Calculated properties

Formula & Space group & System & Theory & Remark & Theoretical band gap Eg [eV] & observed \\
\hline
La3 Ni1 Pt2 Sn3 & P-62m & - & PBEsol & - & 0.00 & - \\
Cl3 Cs2 F2 Zn1 & Amm2 & - & HSE03 & - & 0.00 & - \\
Ce1 Er2 Na3 S6 & C2/m & - & HSE06 & 4f levels left out & 2.96 & - \\
ScTaS4 & P2/m & +2.4% biaxial strain in the (100) plane & r²SCAN+D3(BJ) & - & 0.35 & - \\
Ag5 Ga1 Te6 & C2/m & - & HSE06 & - & 0.00 & - \\
Bi1 Cs1 & P2_1/c & - & r²SCAN+rVV10 & - & 0.46 & - \\
Pt1 S2 & P6_3mc & - & sX-LDA & - & 0.89 & Pt1 S2 (P-3m1): band gap 0.95 eV (layer-type structure) \\
Mg2ZnCdO4 & C2/m & - & WC & - & 1.87 & - \\
Ge1 La1 Mn2 N1 & Cmcm & - & r2SCAN & - & 0.08 & - \\
Ge1 Na2 O1 S2 & Cmc2_1 & - & HSE06 & - & 3.68 & - \\
Co2 Si3 Ti3 & Cmcm & uniaxial ε_[010] = +2.4%, ε⊥ = 0 & PBEsol & - & 0.00 & - \\
CI2Se4 & Pna21 & at 4 GPa & r²SCAN+rVV10 & - & 1.31 & - \\
TlTmIn2Cl6 & R-3 & - & HSE06 & 4f levels left out & 3.63 & - \\
Sr3Mn2WO9 & P-3m1 & - & HSE06 & - & 0.00 & - \\
Cd2 S1 Te2 Zn1 & Imm2 & - & evGW0@r²SCAN & - & 1.55 & - \\
Co1 Ga1 Os1 Ti1 & F-43m & - & LDA & - & 0.00 & - \\